r²SCAN gives Cu2AuAlSe4 (space group I-42m) an elastic constant (C11) of 76.5 GPa, an elastic constant (C12) of 73.4 GPa, an elastic constant (C13) of 64.9 GPa, an elastic constant (C33) of 84.2 GPa, an elastic constant (C44) of 18.3 GPa and an elastic constant (C66) of 28.3 GPa. r²SCAN gives TiV₃W₄ (space group Pmmm, no. 47) an elastic constant (C44) of 75.1 GPa, an elastic constant (C55) of 46.5 GPa and an elastic constant (C66) of 30.4 GPa. r²SCAN+rVV10 gives Rb2AuBi (space group Cmcm) an elastic constant (C44) of 12.6 GPa, an elastic constant (C55) of 4.8 GPa and an elastic constant (C66) of 1.8 GPa. r²SCAN predicts that TaNbNiRh (space group P4mm, no. 99) has an elastic constant (C11) of 280 GPa, an elastic constant (C12) of 214 GPa, an elastic constant (C13) of 173 GPa, an elastic constant (C33) of 317 GPa, an elastic constant (C44) of 100 GPa and an elastic constant (C66) of 114 GPa.